First-principles data

| crystal | space group | functional | result |
|---|---|---|---|
| orthorhombic GaCo₂La₂C | #71 | DFT-r2SCAN | number of electrons in occupied 4s states per Ga atom 1.2; occupied Ga 4s band center relative to the Fermi level -6.79 eV; number of electrons in occupied 4p states per Ga atom 2.4; occupied Ga 4p band center relative to the Fermi level -2.25 eV; number of electrons in occupied 2p states per C atom 3.2; occupied C 2p band center relative to the Fermi level -3.70 eV |
| tetragonal AlPt₄MgSc₂ | #123 | DFT-r2SCAN | number of electrons in occupied 3d states per Sc atom 1.9; occupied Sc 3d band center relative to the Fermi level -3.21 eV; number of electrons in occupied 5d states per Pt atom 9.1; occupied Pt 5d band center relative to the Fermi level -3.85 eV; number of electrons in occupied 3p states per Al atom 2.4; occupied Al 3p band center relative to the Fermi level -4.07 eV |
| monoclinic AgB₄O₆F | #5 | DFT-r2SCAN | number of electrons in occupied 2p states per F atom 5.6; centre of gravity of the occupied F 2p states with respect to the top of the valence band -4.11 eV |
| monoclinic Li₃Fe₂As₃O₁₂ | #14 | r2SCAN+U | number of electrons in occupied 3d states per Fe atom 5.6; centre of gravity of the occupied Fe 3d states with respect to the top of the valence band -5.51 eV; number of electrons in occupied 4s states per As atom 0.5; centre of gravity of the occupied As 4s states with respect to the top of the valence band -8.54 eV; number of electrons in occupied 4p states per As atom 1.2; centre of gravity of the occupied As 4p states with respect to the top of the valence band -4.60 eV |
| tetragonal Hg₂Ag₂CsF₇ | #139 | DFT-r2SCAN | number of electrons in occupied 5p states per Cs atom 6.0; occupied Cs 5p band center relative to the Fermi level -7.14 eV; number of electrons in occupied 4d states per Ag atom 9.9; occupied Ag 4d band center relative to the Fermi level -1.41 eV; number of electrons in occupied 5d states per Hg atom 9.9; occupied Hg 5d band center relative to the Fermi level -5.51 eV |
| tetragonal Mn₄Ta₅P₄ | #87 | DFT-r2SCAN | number of electrons in occupied 5d states per Ta atom 4.2; occupied Ta 5d band center relative to the Fermi level -3.39 eV; number of electrons in occupied 3d states per Mn atom 5.9; occupied Mn 3d band center relative to the Fermi level -2.55 eV; number of electrons in occupied 3p states per P atom 3.6; occupied P 3p band center relative to the Fermi level -5.89 eV |
| trigonal PdAgTeO₆ | #163 | DFT-r2SCAN | number of electrons in occupied 5p states per Te atom 1.2; occupied Te 5p band center relative to the Fermi level -5.99 eV; number of electrons in occupied 2p states per O atom 4.9; occupied O 2p band center relative to the Fermi level -3.40 eV |
| hexagonal InAuSc | #194 | DFT-r2SCAN | number of electrons in occupied 5p states per In atom 2.5; occupied In 5p band center relative to the Fermi level -3.37 eV |
| monoclinic ScLa₂Sb₃ | #12 | r2SCAN+rVV10 | number of electrons in occupied 5d states per La atom 2.0; number of electrons in occupied 4f states per La atom 0.2; occupied La 4f band center relative to the Fermi level -1.28 eV; number of electrons in occupied 3d states per Sc atom 1.7; occupied Sc 3d band center relative to the Fermi level -1.68 eV; number of electrons in occupied 5s states per Sb atom 1.5 |
| Ta3Nb2Au2 | P-1 | DFT-r2SCAN | number of electrons in occupied 5d states per Ta atom 4.1; occupied Ta 5d band center relative to the Fermi level -2.00 eV; number of electrons in occupied 4d states per Nb atom 4.3; occupied Nb 4d band center relative to the Fermi level -1.93 eV; number of electrons in occupied 5d states per Au atom 9.5; occupied Au 5d band center relative to the Fermi level -5.32 eV |
| tetragonal Sn₂Rh₂Ba | #129 | DFT-r2SCAN | number of electrons in occupied 5p states per Ba atom 6.0; occupied Ba 5p band center relative to the Fermi level -13.35 eV; number of electrons in occupied 4d states per Rh atom 8.6; occupied Rh 4d band center relative to the Fermi level -2.27 eV; number of electrons in occupied 5s states per Sn atom 1.5; occupied Sn 5s band center relative to the Fermi level -7.64 eV |
| tetragonal Rh₃LaP | #107 | DFT-r2SCAN | number of electrons in occupied 5d states per La atom 2.1; occupied La 5d band center relative to the Fermi level -2.66 eV; number of electrons in occupied 4f states per La atom 0.2; occupied La 4f band center relative to the Fermi level -1.67 eV; number of electrons in occupied 4d states per Rh atom 8.3; occupied Rh 4d band center relative to the Fermi level -2.38 eV |
| rhombohedral Pt₃Pd₃Rh | #148 | DFT-r2SCAN | number of electrons in occupied 4d states per Rh atom 8.1; occupied Rh 4d band center relative to the Fermi level -2.67 eV; number of electrons in occupied 4d states per Pd atom 9.2; occupied Pd 4d band center relative to the Fermi level -2.82 eV; number of electrons in occupied 5d states per Pt atom 8.9; occupied Pt 5d band center relative to the Fermi level -3.34 eV |
| K2TiH2F8 | P21/c | DFT-r2SCAN | number of electrons in occupied 3p states per K atom 6.0; centre of gravity of the occupied K 3p states with respect to the top of the valence band -8.85 eV; number of electrons in occupied 3d states per Ti atom 1.7; centre of gravity of the occupied Ti 3d states with respect to the top of the valence band -2.48 eV; number of electrons in occupied 1s states per H atom 0.3; centre of gravity of the occupied H 1s states with respect to the top of the valence band -5.18 eV |
| BaAuZn2Sn | I4mm | DFT-r2SCAN | number of electrons in occupied 5s states per Sn atom 1.7; occupied Sn 5s band center relative to the Fermi level -7.31 eV; number of electrons in occupied 5p states per Sn atom 3.9; occupied Sn 5p band center relative to the Fermi level -2.31 eV |
| monoclinic C₆H₁₂N₄O₆ | #14 | r2SCAN+rVV10 | number of electrons in occupied 2p states per N atom 4.2; centre of gravity of the occupied N 2p states with respect to the top of the valence band -4.51 eV |
| triclinic WCrLi₄Po₂O₁₂ | #1 | DFT-r2SCAN | number of electrons in occupied 3d states per Cr atom 3.9; centre of gravity of the occupied Cr 3d states with respect to the top of the valence band -4.51 eV; number of electrons in occupied 5d states per W atom 3.1; centre of gravity of the occupied W 5d states with respect to the top of the valence band -4.25 eV; number of electrons in occupied 6p states per Po atom 1.7; centre of gravity of the occupied Po 6p states with respect to the top of the valence band -4.14 eV |
| monoclinic NiSe₃O₉ | #9 | r2SCAN+U | number of electrons in occupied 3d states per Ni atom 8.2; centre of gravity of the occupied Ni 3d states with respect to the top of the valence band -2.22 eV; number of electrons in occupied 4p states per Se atom 1.7; centre of gravity of the occupied Se 4p states with respect to the top of the valence band -5.19 eV; number of electrons in occupied 2p states per O atom 4.8; centre of gravity of the occupied O 2p states with respect to the top of the valence band -2.65 eV |
| tetragonal AuCuSc₂ | #123 | DFT-r2SCAN | number of electrons in occupied 3d states per Sc atom 1.9; occupied Sc 3d band center relative to the Fermi level -2.11 eV; number of electrons in occupied 3d states per Cu atom 9.7; occupied Cu 3d band center relative to the Fermi level -3.11 eV; number of electrons in occupied 5d states per Au atom 9.5; occupied Au 5d band center relative to the Fermi level -5.44 eV |
| cubic Pa₄TlLi₃S₁₂ | #204 | DFT-r2SCAN | number of electrons in occupied 3p states per S atom 4.5; centre of gravity of the occupied S 3p states with respect to the top of the valence band -1.46 eV |
| monoclinic AgCa₄ | #15 | DFT-r2SCAN | number of electrons in occupied 4d states per Ag atom 9.9; occupied Ag 4d band center relative to the Fermi level -5.12 eV |
| TaAt4 | C2/m | r2SCAN+rVV10 | number of electrons in occupied 5d states per Ta atom 3.8; centre of gravity of the occupied Ta 5d states with respect to the top of the valence band -2.68 eV; number of electrons in occupied 6p states per At atom 5.1; centre of gravity of the occupied At 6p states with respect to the top of the valence band -2.66 eV |
| tetragonal Au₄Sc₄La₅ | #87 | DFT-r2SCAN | number of electrons in occupied 5d states per Au atom 9.5; occupied Au 5d band center relative to the Fermi level -5.08 eV |
| rhombohedral In₂RuNiLa₆ | #148 | DFT-r2SCAN | number of electrons in occupied 4d states per Ru atom 7.4; occupied Ru 4d band center relative to the Fermi level -2.72 eV; number of electrons in occupied 5s states per In atom 1.3; occupied In 5s band center relative to the Fermi level -4.98 eV; number of electrons in occupied 5p states per In atom 2.4; occupied In 5p band center relative to the Fermi level -0.92 eV |
| tetragonal GaPt₂Mg₃Li₂ | #115 | DFT-r2SCAN | number of electrons in occupied 5d states per Pt atom 9.4; occupied Pt 5d band center relative to the Fermi level -3.48 eV; number of electrons in occupied 4s states per Ga atom 1.4; occupied Ga 4s band center relative to the Fermi level -6.72 eV; number of electrons in occupied 4p states per Ga atom 3.0; occupied Ga 4p band center relative to the Fermi level -3.09 eV |
| orthorhombic Cs₆PoCl₄ | #63 | r2SCAN+rVV10 | number of electrons in occupied 5p states per Cs atom 6.0; centre of gravity of the occupied Cs 5p states with respect to the top of the valence band -9.01 eV; number of electrons in occupied 6p states per Po atom 5.3; centre of gravity of the occupied Po 6p states with respect to the top of the valence band -0.44 eV; number of electrons in occupied 3p states per Cl atom 5.8; centre of gravity of the occupied Cl 3p states with respect to the top of the valence band -3.41 eV |
| (NH4)2ReCl6 | Fm-3m | r2SCAN+rVV10 | number of electrons in occupied 3p states per Cl atom 5.5; centre of gravity of the occupied Cl 3p states with respect to the top of the valence band -2.90 eV |
| rhombohedral AlAu₄P₁₀ | #160 | DFT-r2SCAN | number of electrons in occupied 5d states per Au atom 9.5; occupied Au 5d band center relative to the Fermi level -4.75 eV; number of electrons in occupied 3p states per Al atom 2.0; occupied Al 3p band center relative to the Fermi level -4.22 eV; number of electrons in occupied 3p states per P atom 3.5; occupied P 3p band center relative to the Fermi level -4.61 eV |
| orthorhombic Sc₂TlIO₈ | #65 | DFT-r2SCAN | number of electrons in occupied 5p states per I atom 1.4; centre of gravity of the occupied I 5p states with respect to the top of the valence band -6.47 eV; number of electrons in occupied 2p states per O atom 5.0; centre of gravity of the occupied O 2p states with respect to the top of the valence band -2.41 eV |
| monoclinic AuSb₂P | #8 | DFT-r2SCAN | number of electrons in occupied 5d states per Au atom 9.6; occupied Au 5d band center relative to the Fermi level -5.08 eV; number of electrons in occupied 5s states per Sb atom 1.8; occupied Sb 5s band center relative to the Fermi level -9.27 eV; number of electrons in occupied 5p states per Sb atom 3.1; occupied Sb 5p band center relative to the Fermi level -3.67 eV |
| cubic Fe₄HfSb | #216 | DFT-r2SCAN | number of electrons in occupied 5d states per Hf atom 3.3; occupied Hf 5d band center relative to the Fermi level -2.68 eV; number of electrons in occupied 3d states per Fe atom 6.8; occupied Fe 3d band center relative to the Fermi level -2.49 eV; number of electrons in occupied 5s states per Sb atom 1.5; occupied Sb 5s band center relative to the Fermi level -10.73 eV |
| rhombohedral Ga₂Rh₂Mg₃ | #166 | DFT-r2SCAN | number of electrons in occupied 4d states per Rh atom 8.7; occupied Rh 4d band center relative to the Fermi level -2.60 eV; number of electrons in occupied 4s states per Ga atom 1.4; occupied Ga 4s band center relative to the Fermi level -7.00 eV; number of electrons in occupied 4p states per Ga atom 2.7; occupied Ga 4p band center relative to the Fermi level -3.21 eV |